We ran r2SCAN, harmonic, at constant volume on the cobalt nickel silicide CoNi2Si6 [Immm] and found that its harmonic phonon specific heat Cph at 298 K using the r2SCAN functional is 187.2 J/(mol K).
We ran r2SCAN, harmonic, at constant volume on Ag2ZnSiO4 [Pc] (element: Ag) and found that its harmonic phonon specific heat Cph at 298 K using the r2SCAN functional is 152.8 J/(mol K).
We ran r2SCAN, harmonic, at constant volume on the zinc beryllium sulfide Zn3BeS4 [I-42m] and found that its harmonic phonon specific heat Cph at 298 K using the r2SCAN functional is 172.0 J/(mol K).
We ran r2SCAN+rVV10, harmonic, at constant volume on ordered Hf1.5Zr0.5BeGeTe [P-6m2] (element: Ge) and found that its harmonic phonon specific heat Cph at 298 K using the r2SCAN functional is 109.5 J/(mol K).
We ran r2SCAN, harmonic, at constant volume on MgB2O4 [C2/c] and found that its harmonic phonon specific heat Cph at 298 K using the r2SCAN functional is 91.7 J/(mol K).
We ran r2SCAN, harmonic, at constant volume on the magnesium cobalt boride MgCo3B2 [P6/mmm] and found that its harmonic phonon specific heat Cph at 298 K using the r2SCAN functional is 117.0 J/(mol K).
We ran r2SCAN, harmonic, at constant volume on the tungsten boride WB [Cmcm] and found that its harmonic phonon specific heat Cph at 298 K using the r2SCAN functional is 37.6 J/(mol K). Measurements on WB (I41/amd) find a heat capacity of 33.52 J/(mol K) (298.16 K).
When the calcium lanthanum tin oxide CaLa2SnO6 [R-3] is calculated with r2SCAN, harmonic, at constant volume, the harmonic phonon specific heat Cph at 298 K using the r2SCAN functional is 204 J/(mol K).
When intermetallic Ca3Pt2 [R-3] is calculated with r2SCAN, harmonic, at constant volume, the harmonic phonon specific heat Cph at 298 K using the r2SCAN functional is 120.0 J/(mol K).
We ran r2SCAN, harmonic, at constant volume on intermetallic NaAuIn2 [Cmcm] and found that its harmonic phonon specific heat Cph at 298 K using the r2SCAN functional is 97.2 J/(mol K).
When the thallium palladium selenide TlPd2Se3 [P-3m1] (element: Tl) is calculated with r2SCAN+rVV10, harmonic, at constant volume, the harmonic phonon specific heat Cph at 298 K using the r2SCAN functional is 142.8 J/(mol K).
When alpha-ThSi2-type LaSi2 [I41/amd] is calculated with r2SCAN, harmonic, at constant volume, the harmonic phonon specific heat Cph at 298 K using the r2SCAN functional is 68.1 J/(mol K).
We ran r2SCAN, harmonic, at constant volume on K6MgCl8 [Fm-3m] and found that its harmonic phonon specific heat Cph at 298 K using the r2SCAN functional is 360 J/(mol K).
When MgIn2N2 [R-3m] is calculated with r2SCAN, harmonic, at constant volume, the harmonic phonon specific heat Cph at 298 K using the r2SCAN functional is 103.5 J/(mol K).
We ran r2SCAN, harmonic, at constant volume on BiMg16Si7O31F [R3m] and found that its harmonic phonon specific heat Cph at 298 K using the r2SCAN functional is 941 J/(mol K).
We ran r2SCAN, harmonic, at constant volume on R-Nb2O5 [C2/m] and found that its harmonic phonon specific heat Cph at 298 K using the r2SCAN functional is 130.9 J/(mol K). In experiments on Nb2O5 (high-temperature form, P2/m), the heat capacity is 31.57 cal/(mol K) (298 K).
When Sc2NiGe6 [Cmmm] is calculated with r2SCAN, harmonic, at constant volume, the harmonic phonon specific heat Cph at 298 K using the r2SCAN functional is 211.5 J/(mol K).
We ran r2SCAN, harmonic, at constant volume on the calcium tantalum oxide Ca2Ta2O7 [Fd-3m] and found that its harmonic phonon specific heat Cph at 298 K using the r2SCAN functional is 214 J/(mol K).
We ran r2SCAN, harmonic, at constant volume on intermetallic Ba2Pt2ZnIn [P-4m2] and found that its harmonic phonon specific heat Cph at 298 K using the r2SCAN functional is 147.0 J/(mol K).
We ran r2SCAN, harmonic, at constant volume on the zirconium molybdenum nitride Zr4MoN2 [I4/mmm] and found that its harmonic phonon specific heat Cph at 298 K using the r2SCAN functional is 151.2 J/(mol K).
We ran r2SCAN, harmonic, at constant volume on La2Pt4In3 [C2/m] and found that its harmonic phonon specific heat Cph at 298 K using the r2SCAN functional is 219.6 J/(mol K).
We ran r2SCAN, harmonic, at constant volume on the yttrium platinum silicide Y2PtSi2 [C2/m] and found that its harmonic phonon specific heat Cph at 298 K using the r2SCAN functional is 115.5 J/(mol K).
We ran r2SCAN, harmonic, at constant volume on the zirconium nickel silicide ZrNiSi2 [Cmcm] and found that its harmonic phonon specific heat Cph at 298 K using the r2SCAN functional is 86.0 J/(mol K).
When the zirconium niobium carbide ZrNb5C6 [C2/m] is calculated with r2SCAN, harmonic, at constant volume, the harmonic phonon specific heat Cph at 298 K using the r2SCAN functional is 223 J/(mol K).
We ran r2SCAN+rVV10, harmonic, at constant volume on intermetallic MgAgBi [F-43m] and found that its harmonic phonon specific heat Cph at 298 K using the r2SCAN functional is 72.6 J/(mol K).
We ran r2SCAN, harmonic, at constant volume on PaSbO5 [C2/c] and found that its harmonic phonon specific heat Cph at 298 K using the r2SCAN functional is 134.4 J/(mol K).
We ran r2SCAN+rVV10, harmonic, at constant volume on Tb5GeTe4 [C2/m] (element: Te) and found that its harmonic phonon specific heat Cph at 298 K using the r2SCAN functional is 243 J/(mol K).
We ran r2SCAN, harmonic, at constant volume on Ni4SiB [Pnma] and found that its harmonic phonon specific heat Cph at 298 K using the r2SCAN functional is 127.8 J/(mol K).
When the cadmium beryllium oxide Cd2BeO3 [Cmc21] is calculated with r2SCAN, harmonic, at constant volume, the harmonic phonon specific heat Cph at 298 K using the r2SCAN functional is 112.8 J/(mol K).
We ran r2SCAN, harmonic, at constant volume on the calcium tin oxide Ca2SnO4 [P-62m] and found that its harmonic phonon specific heat Cph at 298 K using the r2SCAN functional is 140.0 J/(mol K).
When intermetallic Sc3Ag4Zn2 [Cccm] is calculated with r2SCAN+rVV10, harmonic, at constant volume, the harmonic phonon specific heat Cph at 298 K using the r2SCAN functional is 215.1 J/(mol K).
We ran r2SCAN, harmonic, at constant volume on the calcium titanium tin oxide CaTi4Sn3O12 [Pmmn] and found that its harmonic phonon specific heat Cph at 298 K using the r2SCAN functional is 392 J/(mol K).